Crystal	Space group	Theory	γ (r2SCAN) [mJ/(mol K²)]
Y6Ni2Pt intermetallic	Immm	r2SCAN with the coupling to phonons	23.42